Computed values

Calculations on Cu5Au4Zn2 (space group P2/m) with r2SCAN meta-GGA yield an electrons per atom (filled shells, Cu 3d) of 9.8, a band centre from the Fermi level (filled shells, Cu 3d) of -2.64 eV, an electrons per atom (filled shells, Au 5d) of 9.7, a band centre from the Fermi level (filled shells, Au 5d) of -5.10 eV, an electrons per atom (filled shells, Zn 3d) of 10 and a band centre from the Fermi level (filled shells, Zn 3d) of -7.96 eV.
Calculations on C22H40N10O8 (space group P-1, No. 2) with r2SCAN+rVV10 yield a distance to the next valence band of 0.00 eV.
With PET-OMat-S+D3(BJ) (machine-learned potential), we obtain for Ba substituting for La in LaPbO2Cl (space group P21/m) (1 in 6) a substitution energy of 2.86 eV.
Calculations on ordered Rb0.5Li0.5GaCl4 (space group R-3, No. 148) with HSE06 hybrid DFT yield a calculated least direct gap of 6.09 eV and a calculated band gap with spin-orbit coupling of 6.06 eV.
Calculations on SnCdAg2Te2Se2 (space group Fmm2, No. 42) with HSE06 + SOC yield a undoped conductivity over relaxation time (300 K) of 0.00099 ×10¹⁸ per Ω m s, a undoped conductivity over relaxation time (600 K) of 0.085 ×10¹⁸ per Ω m s and a undoped conductivity over relaxation time (900 K) of 0.49 ×10¹⁸ per Ω m s.
With r2SCAN+rVV10 with HSE06 band edges, we obtain for a film of I41/a CaMoO4(001) on R-3c Ga2O3(01-12) a valence offset (film less substrate) of -1.18 eV and a conduction offset (film less substrate) of -1.00 eV.
Calculations on intermetallic Mg6AgZn2 (space group P-3m1, No. 164) with r2SCAN meta-GGA yield a plasma frequency of 6.62 eV, a rms Fermi velocity of 10.4 ×10⁵ m/s, a resistivity times mean free path of 12.3 ×10⁻¹⁶ Ω m², a lowest plasma frequency of 6.11 eV, a highest plasma frequency of 6.86 eV and a resistivity times mean free path along best axis of 11.5 ×10⁻¹⁶ Ω m².
With r2SCAN + SOC, we obtain for intermetallic HfMnNi6 (space group P4/mmm, No. 123) a spin magnetisation of 0.71 T.
With r2SCAN+U, we obtain for ordered In0.5Al0.5CrO3 (space group R3, No. 146) (at T = 300 K) a lattice thermal conductivity of 16 W/(m K), an isotopically pure lattice thermal conductivity of 16 W/(m K), a lattice thermal conductivity in 100 nm grains of 7.5 W/(m K), a lattice thermal diffusivity of 5.4 mm²/s, an isochoric heat capacity of 2.93 MJ/(m³ K) and a heat capacity weighted anharmonic linewidth percent of frequency of 0.92.
Calculations on PtCrTaO6 (space group P42nm) with PBEsol+U (remark: without LO-TO splitting) yield a highest zone-center phonon of 819 cm⁻¹.
With r2SCAN+rVV10, we obtain for calcium indium telluride (CaIn2Te4) (space group I422, No. 97) a volume of 33.7 Å³ per atom.
Calculations on GaIn5As2Sb4 (space group C2, No. 5) with SOGGA yield a lowest optical phonon at the zone centre (negative if imaginary) of 38.52 cm⁻¹.
With r2SCAN meta-GGA, we obtain for intermetallic Nb12RuAu3 (space group Pmmm, No. 47) a unscreened plasma energy of free electrons of 2.61 eV, a least unscreened plasma energy over polarisations of 2.51 eV, a lowest plasmon of 15.39 eV, a plasmonic quality −ε1/ε2 at 633 nm of 0.24, a sunlight absorbed by an opaque piece of 32 % and a daylight through a 10 nm film of 12 %.
With r2SCAN+rVV10, we obtain for the P-31m Li2ZrF6(10-11)/Pnna BiNbO4(110) interface a work of separation of 0.840 J/m², a shortest distance across of 1.94 Å and an interface dipole of 1.23 eV.
Calculations on TiFePtZn (space group F-43m) with r2SCAN meta-GGA yield a Neel temperature of 361 K, a mean field temperature of 505 K, a Curie Weiss temperature of -200 K, a magnon bandwidth of 261 meV and a fastest magnon speed of 67 km/s.
Calculations on titanium cobalt nickel silicide (Ti2Co3NiSi4) (space group C222, No. 21) with r2SCAN meta-GGA yield a formation energy of -0.57 eV per atom.
With r2SCAN+rVV10, we obtain for V2TiS4Se2 (space group P-3m1, No. 164) a density of states within about 0.2 eV of the Fermi level of 0.360 states/eV per atom, a spin polarisation near the Fermi level of 70.55 % and a largest spin moment on one atom of 1.193 μB.
Calculations on Ga2CaAs2O7 (space group R32, No. 155) with r2SCAN meta-GGA yield an energy above hull of 21 meV/atom, a cohesive energy of 4.77 eV/atom and a density of 4.02 g/cm³.
With r2SCAN+rVV10, we obtain for potassium uranium selenide (KUSe4) (space group C2/m, No. 12) a mean surface energy of the equilibrium shape of 0.31 J/m², a share of the equilibrium shape on its main form of face of 41 %, a flatness of the equilibrium shape of 1.54, an elongation of the equilibrium shape of 1.49, a sphericity of the equilibrium shape of 0.80 and a formation energy of a 5 nm particle of -1.082 eV per atom.
With r2SCAN meta-GGA, we obtain for cesium beryllium uranium nitride (CsBeUN3) (space group P21/m, No. 11) a hole mass (along b) of 1.2 m_e, a hole mass (at 15° from the normal to the bc plane) of 1.5 m_e and a hole mass (at 15° from c) of 4.2 m_e.
With r2SCAN+U, we obtain for barium actinium manganese oxide (Ba2Ac2Mn4O11) (space group Cmmm, No. 65) an energy above hull of 0.0 meV/atom, a density of 7.34 g/cm³ and a formation energy with spin-orbit coupling of -2.810 eV/atom.
Calculations on intermetallic MgScPtRh (space group F-43m, No. 216) with PET-MAD-S 1.6 (machine-learned potential) (remark: without LO-TO splitting) yield a highest zone-center phonon of 296 cm⁻¹.
With DFT-LDA, we obtain for ordered Sn0.2Ge0.1Si0.7 (space group R3m, No. 160) a volume of 22.4 Å³ per atom.
Calculations on ZrHf2SiO8 (space group I-4, No. 82) with r2SCAN+D3(BJ) (remark: doubtful: it includes the strain energy of another functional's geometry) yield a formation energy of -3.60 eV per atom.